Simulation summary

Formula; Space group; Case; Theory; Remark; Result
sinoite (Si2ON2); -; V_{O}; r2SCAN with HSE06 band edges; further charges may be stable; "unpaired-spin count for q = +2 0.00; unpaired-spin count for q = 0 0.00; unpaired-spin count for q = -1 1; unpaired-spin count for q = -2 0.00"
15R-SiC; R3m; Al on C's site, site 3a at 0 0 0.05; r2SCAN with HSE06 band edges; -; "unpaired-spin count for q = +2 3; unpaired-spin count for q = +1 2"
monoclinic Sr4BiI5; #12; Bi_{I}, Wyckoff site 2c, atomic coordinates 0, 0, 0.5; r2SCAN+rVV10 with HSE06 band edges; -; "unpaired-spin count for q = +1 1; unpaired-spin count for q = 0 2; unpaired-spin count for q = -1 1; unpaired-spin count for q = -2 0.00"
triclinic Rb3GePSe7; #2; Cl_{Se}, 2i site at (0.47, 0.48, 0.7); r2SCAN+rVV10 with HSE06 band edges; -; "unpaired-spin count for q = +1 0.00; unpaired-spin count for q = 0 1; unpaired-spin count for q = -1 0.00"